Computed values

crystal & symmetry & method & mean phonon frequency (Mn) [cm-1] & mean phonon frequency (Al) [cm-1] & mean phonon frequency (Si) [cm-1] & mean phonon frequency (O) [cm-1] \\
\hline
Mn2Al4Si5O18 & Cccm & r²SCAN+U & 189 & 487 & 604 & 514 \\